Within r²SCAN, In5Ir2Ca (Immm) is found to have a ρλ product along the least favorable axis of 22.2 ×10⁻¹⁶ Ω m².

Zr3Cr8Al (P1) was studied in r²SCAN, where its ρλ product along the least favorable axis equals 65.0 ×10⁻¹⁶ Ω m².

Rb3Li2MgF9 (P-3m1) was studied in HSE, where its theoretical energy gap for one spin direction equals 9.96 eV.

PdTh (Pnma) was studied in r²SCAN, where its ρλ product along the least favorable axis equals 18.4 ×10⁻¹⁶ Ω m².

Within r2SCAN+D3(BJ), MgCaAsCl (R-3m) (remark: without LO-TO splitting) is found to have a highest-frequency Γ mode without LO–TO splitting of 302 1/cm.

IrGa5 (I4/mcm) was studied in r²SCAN, where its mean imaginary dielectric constant ε₂ due to interband transitions at wavelengths of 800 to 2500 nm equals 26.

Interstitial O in DyNbO4 (I41/a) was studied in r2SCAN with HSE06 band edges (remark: 4f levels left out), where its (+/2+) charge transition level above the VBM equals 0.83 eV, its (+/2+) charge transition level below the CBM equals 4.63 eV, its (0/+) charge transition level above the VBM equals 0.93 eV, its (0/+) charge transition level below the CBM equals 4.53 eV, its (2-/0) charge transition level above the VBM equals 2.54 eV and its (2-/0) charge transition level below the CBM equals 2.92 eV.

SnCrO4 (C2/m) was studied in r2SCAN+U and HSE06, where its frequency ω of the strongest infrared-active mode equals 407 1/cm, its absolute infrared intensity of the most intense band equals 2454 km/mol, its total intensity of the IR-active modes equals 8470 km/mol and its frequency of the highest polar LO mode equals 830 1/cm.